Calculated properties

- La$_{4}$Ge$_{7}$ (110) [C222$_{1}$, No. 20]: RPBE E$_{ads}$(N) from RPBE -0.57 eV
- Ca2Ag7 [Cmcm], (110) surface: RPBE (remark: relaxed again to a volume 8% larger than its try's) E$_{ads}$(N) from RPBE 0.88 eV